With DFT (r2SCAN), we obtain for HgGaAlGeAs4 (space group I-4) a magnetic moment of 0.00 μB per formula unit.
Calculations on In4Sb3 (space group R3m) with r2SCAN+rVV10 yield a net moment per formula unit of 0.00 μB.
With hybrid DFT (HSE06), we obtain for antiperovskite InCo3N a net moment per formula unit of 3.10 μB.
With r2SCAN+rVV10, we obtain for KCeFeSe3 (space group Cmcm) a total spin moment per formula unit of 0.00 μB.